r²SCAN+rVV10 gives Al2GaTe3 (space group C2/m, No. 12) a 1D u_rms(Ga) at 0 K of 0.048 Å, a 1D u_rms(Al) at 0 K of 0.056 Å and a 1D u_rms(Te) at 0 K of 0.042 Å.

DFT-PBEsol predicts that AlIn2As2N (space group Imm2, No. 44) has a formation energy per atom of -0.15 eV per atom.

r²SCANh predicts that LaTaO4 (lanthanum tantalate) (space group Pbca, No. 61) has a magnetic moment of 0.00 Bohr magnetons per atom.

HSE06+SOC gives valence-band holes in ZrSr2O4 (space group Pbam, No. 55) a thermoelectric power at 900 K and a carrier density of 1e+18 cm⁻³ of 816 μV K⁻¹, a thermoelectric power at 900 K and a carrier density of 1e+19 cm⁻³ of 617 μV K⁻¹, a thermoelectric power at 900 K and a carrier density of 1e+20 cm⁻³ of 420 μV K⁻¹ and a thermoelectric power at 900 K and a carrier density of 1e+21 cm⁻³ of 227 μV K⁻¹.

r²SCAN+rVV10 with HSE06 band edges predicts that monolayer GaTe stacked on monolayer WSeS (remark: this method failed a lab check: barrier for holes) has a VBM of WSeS relative to GaTe of -0.243 eV.

DFT-HSE06 predicts that a thin (001)-oriented layer of RhIr2 (about 11 Å thick, with Ag for the outermost Rh) has a work function φ of 5.10 eV.

r²SCAN+rVV10 gives TlK2RbBr4 (space group P2/m, No. 10) a convex hull distance ΔE_hull of 11 meV per atom, an atomisation energy per atom of 3.08 eV per atom, a ρ of 3.92 g/cm³ and a DFT+SOC formation energy of -1.690 eV per atom.

DFT-r2SCAN gives CuPd3Mg4 (space group R-3m, No. 166) a number of electrons in occupied 4d states per Pd atom of 9.7, a centroid of the occupied Pd 4d PDOS (EF = 0) of -3.20 eV, a number of electrons in occupied 3d states per Cu atom of 9.9 and a centroid of the occupied Cu 3d PDOS (EF = 0) of -3.04 eV.

DFT-r2SCAN predicts that PdMg2O4 (space group Imma, No. 74) has a number of electrons in occupied 4d states per Pd atom of 7.9, a centre of gravity of the occupied Pd 4d states with respect to the top of the valence band of -3.98 eV, a number of electrons in occupied 2p states per O atom of 5.2 and a centre of gravity of the occupied O 2p states with respect to the top of the valence band of -2.91 eV.

DFT-HSE06 gives HfSrP2 (space group R-3m, No. 166) a theoretical Eg of 0.00 eV.

DFT-r2SCAN gives Sr2InSn (space group P21/m) an incompressibility of 33 GPa.

DFT-HSE06 predicts that a S vacancy in InCdPS (space group R3m, No. 160) has a trap level Et − Ev (+2/0) of 0.77 eV and a trap depth Ec − Et (+2/0) of 0.81 eV.